DFT results

r2SCAN meta-GGA predicts that monoclinic Ru2AsP3 (space group #6) has a strongest Raman line of 398 cm-1, a strongest Raman line percent of area of 22, a strongest Raman line efficiency of 2600 ×10⁻⁹ per cm per sr, a total Raman efficiency of 12000 ×10⁻⁹ per cm per sr and a mean electronic permittivity of 18.06.